{"formula": "CaMg2Bi2", "sg": "P-3m1", "xc": "r2SCAN+SOC", "remark": "The undoped crystal's own electrons and holes change the coefficient by 10 μV/K or more up to 10¹⁸ per cm³ at 600 K and up to 10¹⁹ at 900 K, and the second set's often at heavier doping and lower temperature too. Those values hang on the gap, and on giving electrons and holes the same relaxation time. r2SCAN usually makes a gap too narrow. HSE06 gives these bands a gap of 0.51 eV", "undoped electrical conductivity over relaxation time along the a axis at room temperature [×10¹⁸ per Ω m s]": 0.00010, "undoped electrical conductivity over relaxation time along the a axis at 600 K [×10¹⁸ per Ω m s]": 0.047, "undoped electrical conductivity over relaxation time along the a axis at 900 K [×10¹⁸ per Ω m s]": 0.48, "ratio of c-axis electrical conductivity to relaxation time at room temperature without doping [×10¹⁸ per Ω m s]": 0.00014, "ratio of c-axis electrical conductivity to relaxation time at 600 K without doping [×10¹⁸ per Ω m s]": 0.041, "ratio of c-axis electrical conductivity to relaxation time at 900 K without doping [×10¹⁸ per Ω m s]": 0.35}
{"formula": "pyrochlore terbium stannate", "xc": "r²SCAN", "remark": "without LO-TO splitting", "highest Γ-point phonon frequency [cm-1]": 744}